Q: What does r2SCAN+rVV10 give for amorphous Zn64In36 oxide (remark: a learned potential made the glass)?
A: The harmonic lattice specific heat CV at 500 K is 0.489 J/g·K and the harmonic lattice specific heat CV at 600 K is 0.502 J/g·K.

Q: What does r2SCAN+rVV10 give for amorphous Si65B35 oxynitride with 21% N (remark: a learned potential made the glass; the cells have voids)?
A: The harmonic lattice specific heat CV at 100 K is 0.258 J/g·K, the harmonic lattice specific heat CV at 150 K is 0.411 J/g·K, the harmonic lattice specific heat CV at 200 K is 0.546 J/g·K, the harmonic lattice specific heat CV at 250 K is 0.664 J/g·K, the harmonic lattice specific heat CV at room temperature is 0.765 J/g·K and the harmonic lattice specific heat CV at 400 K is 0.925 J/g·K.

Q: What does r2SCAN+rVV10 give for glassy Ga0.14Ge0.18Se0.68 (remark: a learned potential made the glass)?
A: The harmonic lattice specific heat CV at 500 K is 0.319 J/g·K and the harmonic lattice specific heat CV at 600 K is 0.321 J/g·K.